DFT-HSE06 run on strontium manganese fluoride SrMnF4 in I41/a, #88 finished: maximum magnitude of the atomic-sphere moment μ(Mn) = 4.19 μ_B
DFT-HSE06 run on strontium zinc fluoride SrZnF6 in P-1, #2 finished: maximum magnitude of the atomic-sphere moment μ(F) = 0.48 μ_B